Calculated properties

According to r2SCAN+rVV10, R-3m Sb2Te3(0001) on F-43m InAs(111)A has a work of separation W_sep of 0.40 J/m^2 and a shortest interatomic distance across the interface of 3.15 Å. According to r2SCAN+rVV10, CuInS2(110) grown on AlAs(110) has an ideal work of separation of 1.64 J/m^2, a shortest interatomic distance across the interface of 2.30 Å and an interfacial dipole shift of -0.01 eV. At the r2SCAN+rVV10 level, PtSi(100) grown on Ge(111) (remark: this method failed a lab check: work of separation) shows a work of separation W_sep of 2.17 J/m^2. According to r2SCAN+rVV10, YSb(100) grown on IrO2(110) has a work of separation W_sep of 2.51 J/m^2, a shortest interatomic distance across the interface of 2.16 Å and a work function difference (film minus the substrate) of -1.95 eV. At the r2SCAN+rVV10 level, Ag2SO4(011) grown on SiGe(110) shows a work of separation W_sep of 1.51 J/m^2, a shortest interatomic distance across the interface of 1.77 Å and an interface dipole potential step ΔV of -1.22 eV. At the r2SCAN+rVV10 level, P-6m2 WN(10-12) on P-3m1 CaMg2Sb2(0001) (remark: this method failed a lab check: work of separation) shows a work of separation W_sep of 2.06 J/m^2. At the r2SCAN+rVV10 level, the Au(111)–Zr-terminated CaZrO3(010) interface (remark: this method failed a lab check: a work of adhesion's change between two substrates) shows a work of separation W_sep of 1.00 J/m^2, a W_adh (upper limit 2 × metal surface energy) of 1.00 J/m^2 and a Young–Dupré contact angle of 101 deg. At the r2SCAN+rVV10 level, GaP(100) grown on SrWO4(001) shows a work of separation W_sep of 0.880 J/m^2, a shortest interatomic distance across the interface of 2.07 Å and an interface dipole potential step ΔV of 1.16 eV.